crystal, symmetry, method, remark, result
LiCdCl3, #166, HSE06+D3, -, cell volume (hexagonal axes) 730.2 Å³; number of atoms in the cell 30
Ta2Si3Ge, #38, PBEsol, -, cell volume 177.2 Å³; number of formula units Z 2
YSc2AlO6, R3, MACE-MPA-0+D3(BJ) (machine-learned potential), -, cell volume (hexagonal axes) 347.6 Å³; number of formula units Z 3; volume per atom 11.59 Å³
Pb2CGe, #156, SCAN, -, cell volume (Z = 2) 200.8 Å³
In2B6N5P3, P3m1, r2SCAN, -, cell volume (Z = 1) 167.3 Å³; volume per atom 10.46 Å³
monoclinic arsenic tritelluride, -, PET-MAD-S 1.6+D3(BJ) (machine-learned potential), -, cell volume 585.8 Å³; number of formula units Z 4
inverse Heusler Mn2RuSi, -, PBEsol, doubtful, cell volume 188.2 Å³; number of atoms in the cell 16
Nb2PtTe6, #12, optB86b-vdW, -, cell volume 483.1 Å³; number of atoms in the cell 18
InGaAl8As4P6, #6, PET-OMAD-S (machine-learned potential), -, cell volume (20 atoms) 436.4 Å³
UFe4C4, #87, PBEsol, -, cell volume (18 atoms) 175.6 Å³
HfNb3Ta4Ge4, #38, PBEsol, -, cell volume 412.3 Å³; number of formula units Z 2
Ce2TiO6, #164, PBEsol, -, cell volume 106.0 Å³; number of atoms in the cell 9; volume per atom 11.78 Å³
Tm2Cu(SO4)2(TeO3)2, #2, r²SCAN+U, -, cell volume 273.2 Å³; number of formula units Z 1
TaW2MoSe8, P3m1, PBE+D3(BJ), -, cell volume (12 atoms) 242.4 Å³
H2CoO2, #8, MACE-MPA-0 (machine-learned potential), -, cell volume (20 atoms) 164.5 Å³
Sc3SnO, Pm-3m, LDA, -, cell volume (Z = 1) 82.42 Å³; volume per atom 16.48 Å³
RuPd8, #139, vdW-DF2, "doubtful: the cells may be in different spin or electronic states, so their differences needn't come from the stated change", cell volume (Z = 2) 303.9 Å³
PdCu4Au5, #123, r2SCAN, -, cell volume (Z = 1) 148.5 Å³
SnHfSi2O8, #6, PBEsol, -, cell volume (Z = 1) 120.2 Å³; volume per atom 10.02 Å³
Hg3TaF6, P-31m, rev-vdW-DF2, -, cell volume 173.5 Å³; number of formula units Z 1
La3Ir2Ga3, #63, r2SCAN, -, cell volume (Z = 4) 737.0 Å³
Ni2InSb, #31, MACE-MPA-0 (machine-learned potential), -, cell volume (8 atoms) 134.2 Å³; volume per atom 16.78 Å³
ScTiRu, #189, r²SCAN+rVV10, -, cell volume 158.4 Å³; number of formula units Z 3
HfZr2, Pnma, r2SCAN, -, cell volume (Z = 4) 277.3 Å³